- Au$_{2}$P$_{4}$Sr (space group Fddd, orthorhombic): r2SCAN+SOC (remark: The undoped crystal's own electrons and holes change the coefficient by 10 μV/K or more up to 10¹⁸ per cm³ at 300 K, up to 10¹⁹ at 600 K and up to 10²⁰ at 900 K, and the second set's often at heavier doping and lower temperature too. Those values hang on the gap, and on giving electrons and holes the same relaxation time. r2SCAN usually makes a gap too narrow. HSE06 gives these bands a gap of 0.45 eV) S$_{undoped}$(300 K) with DOS scattering -104 μV K⁻¹, S$_{undoped}$(600 K) with DOS scattering 77 μV K⁻¹, S$_{undoped}$(900 K) with DOS scattering 128 μV K⁻¹
- Ca4SbPO (space group I4mm): r2SCAN+SOC S$_{undoped}$(900 K) with DOS scattering -576 μV K⁻¹
- half-Heusler NbIrGe (space group F-43m): HSE06+SOC S$_{undoped}$(900 K) with DOS scattering -701 μV K⁻¹
- As$_{4}$CdSi$_{2}$Zn (space group I-4, tetragonal): r2SCAN+SOC S$_{undoped}$(900 K) with DOS scattering -651 μV K⁻¹
- BaGe$_{2}$Li$_{2}$Mg$_{2}$ (space group R-3m, rhombohedral): HSE06+SOC S$_{undoped}$(300 K) with DOS scattering -13 μV K⁻¹, S$_{undoped}$(600 K) with DOS scattering -14 μV K⁻¹, S$_{undoped}$(900 K) with DOS scattering -14 μV K⁻¹
- AsCuNa$_{2}$ (space group Cmcm, orthorhombic): r2SCAN+SOC (remark: The undoped crystal's own electrons and holes change the coefficient by 10 μV/K or more up to 10¹⁹ per cm³ at 900 K, and the second set's often at heavier doping and lower temperature too. Those values hang on the gap, and on giving electrons and holes the same relaxation time. r2SCAN usually makes a gap too narrow. HSE06 gives these bands a gap of 1.27 eV) S$_{undoped}$(600 K) with DOS scattering -636 μV K⁻¹, S$_{undoped}$(900 K) with DOS scattering -447 μV K⁻¹
- AlAsBiO$_{6}$ (space group P-31c, trigonal): HSE06+SOC S$_{undoped}$(300 K) with DOS scattering 7 μV K⁻¹, S$_{undoped}$(600 K) with DOS scattering 9 μV K⁻¹, S$_{undoped}$(900 K) with DOS scattering 20 μV K⁻¹
- hexagonal antiperovskite Ba3SbN (space group P63/mmc): HSE06+SOC S$_{undoped}$(900 K) with DOS scattering 402 μV K⁻¹